DFT results

| formula | symmetry | method | result |
|---|---|---|---|
| CdO | P63/mmc | MACE-MPA-0 (machine-learned potential) | volume of the conventional unit cell 64.29 Å³; number of formula units Z 2; volume per atom 16.07 Å³ |
| Fe3Ni2 | R-3m | DFT-PBEsol | volume of the conventional unit cell (hexagonal axes) 165.4 Å³; number of atoms in the cell 15 |
| Sr3Pd3Ga8 | C2/m | DFT-r2SCAN | volume of the conventional unit cell 555.0 Å³; number of atoms in the cell 28 |
| LiTi2TaS6 | P-3m1 | r2SCAN+rVV10 | volume of the conventional unit cell (Z = 1) 178.6 Å³ |
| Sc3HfSb4 | Cmmm | r2SCAN+rVV10 | volume of the conventional unit cell 396.3 Å³; number of formula units Z 2 |
| IrZn | P63/mmc | DFT-PBE | volume of the conventional unit cell 69.83 Å³; number of formula units Z 2 |
| TaOBr2 | C2/m | r2SCAN+rVV10 | volume of the conventional unit cell 361.4 Å³; number of formula units Z 4 |
| germanium nitride | I-43d | r2SCAN+D3(BJ) | volume of the conventional unit cell (28 atoms) 312.7 Å³; volume per atom 11.17 Å³ |
| HfVSe4 | P2/m | PBE+D3(BJ) | volume of the conventional unit cell (Z = 1) 128.6 Å³ |
| Fe4GaZn | P-1 | MACE-MPA-0 (machine-learned potential) | volume of the conventional unit cell 75.39 Å³; number of atoms in the cell 6 |
| Th2Fe2Co15 | R-3m | DFT-r2SCAN | volume of the conventional unit cell (hexagonal axes, 57 atoms) 741.0 Å³ |
| Bi2Ti5Sn17O48 | C2/m | r2SCANh | volume of the conventional unit cell (144 atoms) 1708 Å³; volume per atom 11.86 Å³ |
| TiAgAl3 | P3m1 | r2SCAN-L | volume of the conventional unit cell (Z = 1) 90.26 Å³; volume per atom 18.05 Å³ |
| Li4CuNBrCl | Imm2 | DFT-HSE06 | volume of the conventional unit cell 263.1 Å³; number of formula units Z 2 |
| hcp tantalum | P63/mmc | SevenNet-0 (machine-learned potential) | volume of the conventional unit cell 37.59 Å³; number of atoms in the cell 2; volume per atom 18.79 Å³ |
| SrCaTiMnO6 | Pmmm | DFT-PBEsol | volume of the conventional unit cell 110.4 Å³; number of formula units Z 1; volume per atom 11.04 Å³ |
| CAl4Cl6O | R3m | HSE06+D3(BJ) | volume of the conventional unit cell (hexagonal axes, 36 atoms) 926.7 Å³; volume per atom 25.74 Å³ |
| Mg2PbBe2Te5 | R3m | DFT-PBEsol | volume of the conventional unit cell (hexagonal axes, 30 atoms) 908.4 Å³ |
| ScSb3Se4S2 | Pm | r2SCAN+D3(BJ) | volume of the conventional unit cell (10 atoms) 257.6 Å³ |
| TaV5 | P-3m1 | DFT-PBEsol | volume of the conventional unit cell 83.28 Å³; number of atoms in the cell 6 |
| SrZnO2 | R-3m | PET-OMAD-S (machine-learned potential) | volume of the conventional unit cell (hexagonal axes) 221.3 Å³; number of atoms in the cell 12 |
| PdNiCuIn | I-4m2 | DFT-HSE06 | volume of the conventional unit cell (Z = 2) 114.3 Å³; volume per atom 14.29 Å³ |
| SrHOBr | P3m1 | r2SCAN+D4 | volume of the conventional unit cell (Z = 1) 76.80 Å³ |
| KBa4Cl10 | C2/m | r2SCAN+rVV10 | volume of the conventional unit cell 957.0 Å³; number of atoms in the cell 30 |